DFT results

Q: What does r2SCAN give for Ti6O (P-31m)?
A: The formation energy is -0.9 eV/atom.

Q: What does r2SCAN give for the barium copper germanide Ba₃Cu₂Ge₄ (No. 12)?
A: The Re(ε) at 633 nm is 3.0 and the optical dielectric constant (imaginary part, 633 nm) is 9.8.

Task: estimate the HSE06 + SOC result for hole-type charge carriers in HfAg₂TeO₆ (No. 146).
Answer: (S²σ/τ)_max at T = 300 K 25 ×10¹⁰ W/(m K² s), (S²σ/τ)_max at T = 600 K 29 ×10¹⁰ W/(m K² s) and (S²σ/τ)_max at T = 900 K 28 ×10¹⁰ W/(m K² s)

Q: What does r2SCAN give for chlorine replacing tellurium (ClTe) in francium potassium silver telluride FrKAg₂Te₂ (No. 164) (1 out of 8)?
A: The a-axis lattice constant is 4.865 Å, the lattice constant c is 10.39 Å, the mean dopant-site bond length (CN = 3) is 3.000 Å and the per-atom volume change ΔV/V0 is 0.315 %.

Q: What does HSE06 + SOC give for 1T-zirconium disulfide (No. 164)?
A: The Seebeck coefficient α at 900 K without doping is -72 μV/K.

Task: estimate the r2SCAN result for the yttrium tin selenide Y₅Sn₃Se (No. 193).
Answer: C11 157 GPa, C12 39.6 GPa, C13 35.6 GPa, C33 107 GPa and C44 44.3 GPa

Task: estimate the HSE06+D3(BJ) result for C₂H₉N₄S₄P (No. 9).
Answer: conduction-band effective mass 2.61 m0

Task: estimate the r2SCAN result for the Ca-Zn-Sn compound Ca₂Zn₆Sn (No. 164).
Answer: CIELAB lightness L* 87, CIELAB a* (+ red, − green) 2, CIELAB yellow-blue coordinate b* 5 and CIELAB chroma C* 6